Simulation summary

Y5Ge4 in Cmce by DFT-r2SCAN => avg. Bader charge (Y) 1.61 e, avg. Bader charge (Ge) -2.01 e
Ca₂MgTcO₆ in P2₁/c by DFT-r2SCAN => avg. Bader charge (Ca) 1.61 e, avg. Bader charge (Mg) 1.76 e, avg. Bader charge (Tc) 2.54 e, avg. Bader charge (O) -1.25 e
Ba₂AuAl₆Si₄ in R-3m by DFT-r2SCAN => avg. Bader charge (Ba) 1.23 e, avg. Bader charge (Au) -3.71 e, avg. Bader charge (Al) 1.80 e, avg. Bader charge (Si) -2.39 e
CoTaS₄ in Pmn2₁ by r2SCAN+rVV10 => avg. Bader charge (Co) 0.70 e, avg. Bader charge (Ta) 2.12 e, avg. Bader charge (S) -0.70 e
UBi in Pm-3m by r2SCAN+rVV10 => avg. Bader charge (U) 1.08 e, avg. Bader charge (Bi) -1.08 e
C₂₄H₃₂Lu₂O₂₂ in P-1 by r2SCAN+rVV10 => avg. Bader charge (Lu) 2.33 e, avg. Bader charge (H) 0.43 e, avg. Bader charge (C) 0.41 e, avg. Bader charge (O) -1.28 e
Pb2HgO2Cl2 in C2/m by r2SCAN+rVV10 => avg. Bader charge (Pb) 1.37 e, avg. Bader charge (Hg) 0.94 e, avg. Bader charge (O) -1.13 e, avg. Bader charge (Cl) -0.72 e
Sr2GaGe3 in Cm by DFT-r2SCAN => avg. Bader charge (Sr) 1.35 e, avg. Bader charge (Ga) -0.38 e, avg. Bader charge (Ge) -0.77 e